1. VPd3 (Pm-3m), at 600 K: DFT-r2SCAN phonon frequency at which cumulative κ_lat reaches 50% of the total 86 cm^-1, phonon frequency at which cumulative κ_lat reaches 90% of the total 156 cm^-1